Simulation summary

Pd₇Pt₃Cu₂ intermetallic (space group P2/m, No. 10) by r²SCAN => energy above the hull (EAH) 94 meV atom⁻¹, cohesive energy (E_coh) 4.45 eV/atom, DOS(EF) 1.23 per eV per atom, unrenormalised electronic heat capacity coefficient 34.8 mJ/(mol K²), density ρ 13.71 g/cm^3, E_form (SOC) 0.014 eV/atom
NbPtAuZn intermetallic (space group P4mm, No. 99) by r²SCAN => energy above the hull (EAH) 31 meV atom⁻¹, cohesive energy (E_coh) 4.69 eV/atom, DOS(EF) 0.49 per eV per atom, unrenormalised electronic heat capacity coefficient 4.60 mJ/(mol K²), density ρ 14.43 g/cm^3, E_form (SOC) -0.440 eV/atom
Pd6Sn2S (space group P-62m) by r²SCAN => energy above the hull (EAH) 96 meV atom⁻¹, cohesive energy (E_coh) 4.19 eV/atom, DOS(EF) 0.30 per eV per atom, unrenormalised electronic heat capacity coefficient 6.30 mJ/(mol K²), density ρ 10.3 g/cm^3, E_form (SOC) -0.400 eV/atom
Ti₄Fe₃Pd intermetallic (space group P4/mmm, No. 123) by r²SCAN => energy above the hull (EAH) 27 meV atom⁻¹, cohesive energy (E_coh) 4.89 eV/atom, DOS(EF) 0.65 per eV per atom, unrenormalised electronic heat capacity coefficient 12.24 mJ/(mol K²), density ρ 6.87 g/cm^3
Ti₃Rh₅ intermetallic (space group Pbam, No. 55) by r²SCAN => energy above the hull (EAH) 0.0 meV atom⁻¹, cohesive energy (E_coh) 5.99 eV/atom, DOS(EF) 0.49 per eV per atom, unrenormalised electronic heat capacity coefficient 9.28 mJ/(mol K²), density ρ 9.52 g/cm^3
AuIn₃Sn intermetallic (space group C2/m, No. 12) by r²SCAN => energy above the hull (EAH) 123 meV atom⁻¹, cohesive energy (E_coh) 2.84 eV/atom, DOS(EF) 0.42 per eV per atom, unrenormalised electronic heat capacity coefficient 4.90 mJ/(mol K²), density ρ 8.54 g/cm^3, E_form (SOC) -0.074 eV/atom
lanthanum palladium zinc antimonide (La₂Pd₃ZnSb₄) (space group P-4m2, No. 115) by r²SCAN => energy above the hull (EAH) 69 meV atom⁻¹, cohesive energy (E_coh) 4.03 eV/atom, DOS(EF) 0.27 per eV per atom, unrenormalised electronic heat capacity coefficient 6.3 mJ/(mol K²), density ρ 8.26 g/cm^3, E_form (SOC) -0.842 eV/atom
MoRhPt₄ intermetallic (space group C2/m, No. 12) by r²SCAN => energy above the hull (EAH) 43 meV atom⁻¹, cohesive energy (E_coh) 5.85 eV/atom, DOS(EF) 1.20 per eV per atom, unrenormalised electronic heat capacity coefficient 17.04 mJ/(mol K²), density ρ 18.14 g/cm^3, E_form (SOC) -0.213 eV/atom